Calculated properties

CeHo3S6 (space group P21/m) was studied in r2SCAN meta-GGA, where its total magnetization excluding the 4f moments of holmium equals 1 μB per formula unit and its magnetisation without the holmium 4f contribution equals 0.050 T.